Calculated properties

Bi2MgTiO6 (P1) by r2SCAN (remark: signs depend on the cell's orientation) → linear EO (Pockels) coefficient r$_{11}$ -18.6 pm/V, linear EO (Pockels) coefficient r$_{22}$ -16.7 pm/V, linear EO (Pockels) coefficient r$_{12}$ 10.4 pm/V, linear EO (Pockels) coefficient r$_{62}$ -5.75 pm/V, linear EO (Pockels) coefficient r$_{51}$ 5.46 pm/V, linear EO (Pockels) coefficient r$_{33}$ 3.54 pm/V
ScZrRuIr(110) slab (#216), 4.5 Å film by r²SCAN+SOC → surface energy 2.0 J/m^2
LaNi$_{2}$Sn (#166) by vdW-DF-C09 → DOS within ~0.2 eV of E$_{F}$ 0.805 states/eV per atom, mean carrier speed at the Fermi energy 3.737 10⁵ m/s
KPt2Te3 (R-3m) by r²SCAN+rVV10 → B/G ratio 1.97, longitudinal wave velocity 2.60 km/s, transverse sound velocity 1.43 km/s, v$_{m}$ 1.60 km/s, Debye temperature (Θ$_{D}$) 154 K, minimum lattice thermal conductivity 0.32 W m⁻¹ K⁻¹